Computed values

formula, space group, theory, result
LaMg2Pd9, "P4/mmm, No. 123", DFT-r2SCAN, average Bader volume of La 17.7 Å3; average Bader volume of Mg 5.5 Å3; average Bader volume of Pd 18.6 Å3
Gd3InO6, "R-3, No. 148", DFT-r2SCAN, average Bader volume of Gd 15.3 Å3; average Bader volume of In 11.9 Å3; average Bader volume of O 15.5 Å3
LaMnAl11O19, "P6_3mc, No. 186", r²SCAN+U, average Bader volume of La 17.6 Å3; average Bader volume of Mn 10.6 Å3; average Bader volume of Al 3.2 Å3; average Bader volume of O 12.5 Å3
C6H6N10O8, P-1, r²SCAN+rVV10, average Bader volume of C 7.1 Å3; average Bader volume of H 2.9 Å3; average Bader volume of O 15.3 Å3; average Bader volume of N 10.8 Å3
Hf2ON2, "P2_1/c, No. 14", DFT-r2SCAN, average Bader volume of Hf 10.4 Å3; average Bader volume of O 11.1 Å3; average Bader volume of N 13.2 Å3
TiNiAl, "P-62m, No. 189", DFT-r2SCAN, average Bader volume of Ti 10.5 Å3; average Bader volume of Ni 22.3 Å3; average Bader volume of Al 8.8 Å3
RuRhGaSi, "F-43m, No. 216", DFT-r2SCAN, average Bader volume of Ru 15.7 Å3; average Bader volume of Rh 15.5 Å3; average Bader volume of Ga 10.1 Å3; average Bader volume of Si 10.7 Å3
NbVMo, "I4mm, No. 107", DFT-r2SCAN, average Bader volume of Nb 16.3 Å3; average Bader volume of V 12.1 Å3; average Bader volume of Mo 18.3 Å3
TlRh(SO4)2, "C2/m, No. 12", DFT-r2SCAN, average Bader volume of Tl 30.7 Å3; average Bader volume of Rh 11.7 Å3; average Bader volume of S 3.6 Å3; average Bader volume of O 14.5 Å3
CeNiGa, "Pnma, No. 62", DFT-r2SCAN, average Bader volume of Ce 20.6 Å3; average Bader volume of Ni 16.6 Å3; average Bader volume of Ga 17.8 Å3
C15H11NO4, "P-1, No. 2", r²SCAN+rVV10, average Bader volume of C 9.9 Å3; average Bader volume of H 5.2 Å3; average Bader volume of O 16.6 Å3; average Bader volume of N 13.2 Å3
CuGa3As2Se2, "P-4m2, No. 115", DFT-r2SCAN, average Bader volume of Cu 15.2 Å3; average Bader volume of Ga 16.1 Å3; average Bader volume of As 28.5 Å3; average Bader volume of Se 28.9 Å3
Sr5In2Al3Sn, "P-6m2, No. 187", DFT-r2SCAN, average Bader volume of Sr 22.5 Å3; average Bader volume of In 40.9 Å3; average Bader volume of Al 24.3 Å3; average Bader volume of Sn 63.6 Å3
Ca2Ni3RhP4, "P-4m2, No. 115", DFT-r2SCAN, average Bader volume of Ca 12.1 Å3; average Bader volume of Ni 12.3 Å3; average Bader volume of Rh 17.3 Å3; average Bader volume of P 17.2 Å3
V2CuAl, "I4/mmm, No. 139", DFT-r2SCAN, average Bader volume of V 12.2 Å3; average Bader volume of Cu 17.5 Å3; average Bader volume of Al 11.8 Å3
ZnIn6Sn2, "C2/m, No. 12", DFT-r2SCAN, average Bader volume of Zn 18.5 Å3; average Bader volume of In 26.1 Å3; average Bader volume of Sn 27.1 Å3
MgPdCuAl, "F-43m, No. 216", DFT-r2SCAN, average Bader volume of Mg 5.2 Å3; average Bader volume of Pd 25.0 Å3; average Bader volume of Cu 17.8 Å3; average Bader volume of Al 9.6 Å3
BaSrNiWO6, F-43m, r²SCAN+U, average Bader volume of Ba 20.4 Å3; average Bader volume of Sr 16.4 Å3; average Bader volume of Ni 8.6 Å3; average Bader volume of W 8.3 Å3; average Bader volume of O 12.4 Å3
CaMn2AsO4, "C2, No. 5", r²SCAN+U, average Bader volume of Ca 12.1 Å3; average Bader volume of Mn 11.2 Å3; average Bader volume of As 16.6 Å3; average Bader volume of O 14.3 Å3
Ag2Au2In, "C2/m, No. 12", DFT-r2SCAN, average Bader volume of Ag 16.9 Å3; average Bader volume of Au 20.2 Å3; average Bader volume of In 16.6 Å3
V2O3, "P2_1/c, No. 14", r²SCAN+U, average Bader volume of V 8.7 Å3; average Bader volume of O 12.8 Å3
YbZnSn, P63mc, DFT-r2SCAN, average Bader volume of Yb 17.4 Å3; average Bader volume of Zn 19.5 Å3; average Bader volume of Sn 31.4 Å3
ZrTaCu2Ge4, "P4mm, No. 99", DFT-r2SCAN, average Bader volume of Zr 14.0 Å3; average Bader volume of Ta 15.0 Å3; average Bader volume of Cu 12.4 Å3; average Bader volume of Ge 18.0 Å3
CaAu2P4, "Fddd, No. 70", DFT-r2SCAN, average Bader volume of Ca 14.8 Å3; average Bader volume of Au 27.6 Å3; average Bader volume of P 20.2 Å3